DFT results

rhombohedral InPd4Mg2Y (R-3m, #166) by r2SCAN meta-GGA => enthalpy of formation -0.7 eV/atom
orthorhombic FeAl6(111)/trigonal La2O2S(0001) interface by r²SCAN+rVV10 with HSE06 band edges (remark: this method failed a lab check: a barrier's change between two metals on one substrate) => ΦBn 0.90 eV, ΦBp 3.18 eV
BaThI6 (Cc) by r²SCAN+rVV10 => energy above the ground-state hull 52 meV atom⁻¹, cohesive energy 3.77 eV/atom, mass density 4.88 g/cm^3, formation enthalpy with spin-orbit coupling -1.595 eV/atom
Sc3RuC4 on Ge(001) by r2SCAN meta-GGA => specific interface energy γi 0.05 J/m^2
hexagonal Sn2GaY6 (P-62m, #189) by r2SCAN meta-GGA => magnetic moment at the Ga site -0.10 Bohr magnetons, magnetic moment at the Sn site -0.06 Bohr magnetons
cubic Co3MnC (Pm-3m, #221) by r2SCAN meta-GGA => Co–C nearest-neighbor distance 1.87 Å, Mn–Co nearest-neighbor distance 2.65 Å
monoclinic GaRhSr4 (C2/c, #15) by r2SCAN meta-GGA => enthalpy of formation -0.3 eV/atom
tetragonal RhRb4AsCl12 (P4/mmm, #123) by r²SCAN+rVV10 => calculated energy gap 0.0 eV